Simulation summary

Crystal, Space group, Method, Unit cell volume (Z = 4) [Å³]
LiBaFeSe3, "C2/m, #12", r2SCAN+rVV10, 602.2